Simulation summary

Mg2HgCdTe4 (space group I-42m) was studied in an optimally tuned hybrid with spin-orbit coupling, where its computed band gap equals 2.09 eV.

TaCuGa2 (space group P4/mmm) was studied in TM, where its computed band gap equals 0.00 eV.

Within HSE06, Ca8H2As4O (space group I4/mmm) is found to have a computed band gap of 1.86 eV.

The (110) surface of Ti6N5 (space group C2/m) (8.5 Å film) was studied in HSE06, where its computed band gap equals 0.00 eV.

Fe6IrSi (space group R-3m) (in the unit cell of Fe6IrGa) was studied in HSE12, where its computed band gap equals 0.00 eV.

Within HSE06, C6H12ClNO2 (space group P21) is found to have a computed band gap of 6.60 eV.

AgGaSnO4 (space group I-4) was studied in HSE06, where its computed band gap equals 2.23 eV.

Within HSE06 with spin-orbit coupling, orthorhombic LaInO3 (space group Pnma) (on the r2SCAN structure) is found to have a computed band gap of 4.31 eV.

Within r2SCAN, TiWCoPtSi4 (space group Cm) is found to have a computed band gap of 0.00 eV.

Within EV93, SnGe2Br6 (space group C2/m) is found to have a computed band gap of 2.24 eV.

Within HSE06, CoAl (space group R-3m) is found to have a computed band gap of 0.00 eV. When CoAl (Pm-3m) is measured, the band gap is 0 eV (metallic, no gap).

Within evGW@r2SCAN, Zr4S3OH4Br4 (space group R3m) is found to have a computed band gap of 3.88 eV.

Within HSE06, C7H3OClF2 (space group P-1) is found to have a computed band gap of 3.83 eV.

LiCa2PdN (space group P4/mmm) was studied in HSE06, where its computed band gap equals 0.00 eV.

Within PBEsol, RbKMg2Sb2 (space group P4mm) is found to have a computed band gap of 1.19 eV.

Within HSE06, Sr2SmCu2NbO8 (space group I4/mcm) (remark: 4f levels left out) is found to have a computed band gap of 2.59 eV.